Computed values

At the PBE level, InY₃N₄ [No. 12] shows a volume of the unit cell of 229.7 Å³ and a number of atoms in the cell of 16.
At the r2SCAN level, TaTi₃N₂ [No. 11] shows a volume of the unit cell (Z = 2) of 149.9 Å³ and a volume per atom of 12.49 Å³.
At the r2SCAN level, Sn₂PtCaO₆ [No. 65] shows a volume of the unit cell of 253.8 Å³ and a number of atoms in the cell of 20.
According to LDA, Co₃ZrSc₂ [No. 123] (remark: doubtful) has a volume of the unit cell (6 atoms) of 86.38 Å³ and a volume per atom of 14.40 Å³.
According to HSE06, Zn₄CdMgO₆ [No. 143] has a volume of the unit cell (12 atoms) of 151.7 Å³ and a volume per atom of 12.64 Å³.
At the PBE level, RuP [Pnma] shows a volume of the unit cell of 108.7 Å³, a number of formula units Z of 4 and a volume per atom of 13.59 Å³.
At the PBEsol level, MgB2GeN4 [I-42m] shows a volume of the unit cell of 135.2 Å³ and a number of atoms in the cell of 16.
At the PBEsol level, Bi₃AuO₆ [No. 10] shows a volume of the unit cell (Z = 1) of 152.6 Å³.
At the r2SCAN level, MnNi₃Fe₄ [No. 47] (remark: doubtful) shows a volume of the unit cell of 93.64 Å³ and a number of formula units Z of 1.
At the HSE06 level, CdIn2S4 [Fd-3m] shows a volume of the unit cell (Z = 8) of 1297 Å³.
At the r2SCAN+U level, MoO₃ [No. 33] shows a volume of the unit cell of 220.6 Å³, a number of formula units Z of 4 and a volume per atom of 13.79 Å³.
At the rSCAN level, SnCaS₂ [No. 166] shows a volume of the unit cell (hexagonal axes, Z = 3) of 289.5 Å³ and a volume per atom of 24.12 Å³.
At the PBEsol level, Cu2Ni [Cmcm] shows a volume of the unit cell (Z = 4) of 131.2 Å³.
At the GFN1-xTB (tight binding) level, Ga3AlNP3 [R3m] shows a volume of the unit cell (hexagonal axes) of 481.0 Å³, a number of formula units Z of 3 and a volume per atom of 20.04 Å³.
At the SevenNet-0 (machine-learned potential) level, Zr₂CaPbO₆ [No. 123] shows a volume of the unit cell of 146.2 Å³ and a number of atoms in the cell of 10.
At the PBEsol level, ZrSeTe [I212121] shows a volume of the unit cell (Z = 4) of 410.6 Å³ and a volume per atom of 34.22 Å³.
According to r2SCAN+rVV10, AlCa₂SbN₄ [No. 82] has a volume of the unit cell (16 atoms) of 224.3 Å³.
According to PBEsol, ordered Mg₀.₄Hg₀.₆Te [No. 119] has a volume of the unit cell of 682.2 Å³, a number of atoms in the cell of 20 and a volume per atom of 34.11 Å³.
At the r2SCAN level, In₃P₂As [No. 119] shows a volume of the unit cell (Z = 2) of 319.5 Å³.
According to PBEsol+D3(BJ), In2Al2P3Sb [Amm2] has a volume of the unit cell of 385.6 Å³ and a number of atoms in the cell of 16.
According to CHGNet 0.3.0 (machine-learned potential), Pt₃V [No. 221] has a volume of the unit cell of 59.98 Å³, a number of atoms in the cell of 4 and a volume per atom of 15.00 Å³.
According to revPBE, As [Pm-3m] has a volume of the unit cell of 20.73 Å³ and a number of atoms in the cell of 1.
At the SevenNet-l3i5 (machine-learned potential) level, CrCsSb₂S₇ [No. 5] shows a volume of the unit cell of 720.8 Å³ and a number of atoms in the cell of 22.
At the GFN1-xTB (tight binding) level, PtMoSe₄ [No. 12] (remark: doubtful: it relaxed to a cell whose proportions differ from the given one's by over 8%) shows a volume of the unit cell of 235.1 Å³ and a number of formula units Z of 2.